Computed values

ZrTaC2 (space group P4/mmm); DFT-r2SCAN; phonon-limited resistivity at 300 K 20.5 μΩ cm
cubic perovskite KNiF3 (space group Pm-3m); DFT-PBE; calculated band gap 1.53 eV; vs experiment: band gap = 6.2 eV (cubic perovskite, approximate value)